{"formula": "CSn7", "sg": "Pmm2, #25", "case": "+1.5% strain along [001], no Poisson relaxation", "xc": "HSE06", "lowest optical-branch frequency at the BZ center (negative for an imaginary mode) [cm-1]": 38.75}
{"formula": "GaN–AlO1.09N0.27 interface", "xc": "dielectric-dependent PBE0", "remark": "a learned potential made the glass", "calculated gate dielectric bandgap [eV]": 5.925}
{"formula": "alpha-AlLiO6Si2", "xc": "r2SCAN", "stiffness coefficient c11 [GPa]": 229, "stiffness coefficient c12 [GPa]": 96.9, "stiffness coefficient c13 [GPa]": 106, "stiffness coefficient c22 [GPa]": 230, "stiffness coefficient c23 [GPa]": 91.3, "stiffness coefficient c33 [GPa]": 287}
{"formula": "GaS3Sc4", "sg": "I4/mmm, #139", "xc": "r2SCAN", "ρ(300 K) [micro-ohm cm]": 23.5}
{"formula": "CoRh4ZnGa2", "sg": "P4/mmm", "xc": "r2SCAN", "net magnetization [μ_B/atom]": 0.41}
{"formula": "C10H10F2N6O6", "sg": "P2_1/c, #14", "xc": "r2SCAN+rVV10", "me* (13° from c*) [m₀]": 5.5, "electron m* (∥ b) [m₀]": 8.4, "me* at 13° from a [m₀]": 9.3}
{"formula": "AgCu2Sn4", "sg": "R-3m, #166", "xc": "PBEsol", "density of states N(E) averaged over approximately EF ± 0.2 eV [states/eV per atom]": 0.405}
{"formula": "Cl2Co5O12Te4", "sg": "C2/c, #15", "xc": "r2SCAN+U+rVV10", "net magnetization [μ_B/atom]": 0.00}
{"formula": "Al2GeN4Zn", "sg": "I-42m, #121", "case": "electrons", "xc": "HSE06 with spin–orbit coupling", "(S²σ/τ)_max at T = 600 K subject to abs(S) ≥ 100 μV/K [×10¹⁰ W/(m K² s)]": 6.2, "(S²σ/τ)_max at T = 900 K subject to abs(S) ≥ 100 μV/K [×10¹⁰ W/(m K² s)]": 15}
{"formula": "Rb2RuCl4F2", "sg": "C2/m", "xc": "r2SCAN+rVV10", "electron DOS effective mass [m₀]": 28, "effective conduction band density of states (300 K) [cm^-3]": 3.7e+21, "splitting between the lowest CB and the next like-spin CB [eV]": 0.01, "mh* [m₀]": 3.2, "valence-band density-of-states effective mass [m₀]": 4.4, "effective density of states for holes at T = 300 K [cm^-3]": 2.3e+20}
{"formula": "AsGe3P2", "sg": "C2/m, #12", "xc": "r2SCAN+rVV10", "single-axis rms displacement u_rms (Ge, 298 K) [Å]": 0.099, "single-axis rms displacement u_rms (As, 298 K) [Å]": 0.104, "single-axis rms displacement u_rms (P, 298 K) [Å]": 0.101}
{"formula": "GaPSiSr2", "sg": "P2_1/m, #11", "case": "Ho replacing Sr, Wyckoff position 2e at (0.23, 0.25, 0.96)", "xc": "HSE06", "remark": "further charges may be stable; 4f levels left out", "(+/0) CTL above the VBM [eV]": 0.43, "donor ionization energy (+/0) [eV]": 0.01}